Within r2SCAN+U, Li₂FeO₃ (space group No. 71) is found to have a volume of the conventional unit cell (12 atoms) of 100.1 Å³.
pyrochlore Hg₂Ni₂SF₆ was studied in r2SCAN, where its conventional cell volume equals 1230 Å³ and its number of atoms in the cell equals 88.
PdIn₂F₅ (space group No. 123) was studied in PBEsol, where its unit cell volume (Z = 1) equals 147.3 Å³.
Cu₂ZrO₄ (space group No. 88) was studied in r2SCAN+U, where its cell volume equals 285.3 Å³ and its number of atoms in the cell equals 28.
Zr₃C₂ (space group No. 194) was studied in r2SCAN, where its unit cell volume (Z = 2) equals 158.8 Å³.
Within r2SCAN+rVV10, ZrNBr (space group No. 166) is found to have a conventional cell volume (hexagonal axes) of 337.3 Å³ and a number of atoms in the cell of 18.
Within PET-OMAD-S (machine-learned potential), Rb₅NaSe₃ (space group No. 189) is found to have a volume of the unit cell of 360.5 Å³, a number of atoms in the cell of 9 and a volume per atom of 40.05 Å³.
Y₄O₅Cl₂ (space group No. 166) was studied in r2SCAN+D4, where its volume of the conventional unit cell (hexagonal axes) equals 546.1 Å³, its number of formula units Z equals 3 and its volume per atom equals 16.55 Å³.